First-principles data

DFT-r2SCAN run on C49 titanium disilicide finished: dimensionless electron–phonon coupling λel-ph = 0.208, electron MFP at room temperature = 13.93 nm
DFT-r2SCAN run on In2NAs in P3m1, -1.5% biaxial strain in the (10-10) plane (remark: doubtful) finished: dimensionless electron–phonon coupling λel-ph = 0.270, electron MFP at room temperature = 10.90 nm
DFT-r2SCAN run on orthorhombic Cu3Al5 in #35 finished: dimensionless electron–phonon coupling λel-ph = 0.333, electron MFP at room temperature = 14.81 nm
DFT-r2SCAN run on cubic ScAuZnIn in #216 (remark: doubtful: two programs disagree under PBEsol) finished: dimensionless electron–phonon coupling λel-ph = 0.414
DFT-PBEsol run on monoclinic zinc in #12 finished: dimensionless electron–phonon coupling λel-ph = 0.431, electron MFP at room temperature = 16.88 nm [experiment: Zn (hcp, P63/mmc): electron–phonon coupling constant = 0.38]
DFT-r2SCAN run on orthorhombic IrRh2 in #71 finished: dimensionless electron–phonon coupling λel-ph = 0.417, electron MFP at room temperature = 7.105 nm
DFT-r2SCAN run on monoclinic VTiWSi6 in #3 finished: dimensionless electron–phonon coupling λel-ph = 0.400, electron MFP at room temperature = 6.476 nm
DFT-r2SCAN run on cubic Cu2Ag in #227, using the Cu2In cell parameters finished: dimensionless electron–phonon coupling λel-ph = 0.291, electron MFP at room temperature = 16.03 nm
DFT-r2SCAN run on Ca2Ga3Ge in Cm finished: dimensionless electron–phonon coupling λel-ph = 0.693, electron MFP at room temperature = 3.853 nm
DFT-PBEsol run on CaCuO2 in P4/mmm, +1.6% biaxial strain in the (110) plane finished: dimensionless electron–phonon coupling λel-ph = 0.121, electron MFP at room temperature = 28.55 nm
DFT-r2SCAN run on cubic MgHfRuRh in #216 finished: dimensionless electron–phonon coupling λel-ph = 0.236, electron MFP at room temperature = 12.25 nm
DFT-r2SCAN run on orthorhombic W3Rh5 in #38 finished: dimensionless electron–phonon coupling λel-ph = 0.456, electron MFP at room temperature = 4.554 nm